{"formula": "Ba3GaSb3 (barium gallium antimonide)", "sg": "Pnma, orthorhombic", "xc": "HSE06", "calculated smallest direct band-gap energy Eg,dir [eV]": 0.83, "calculated Eg^SOC [eV]": 0.61, "calculated SOC-corrected minimum direct gap [eV]": 0.61}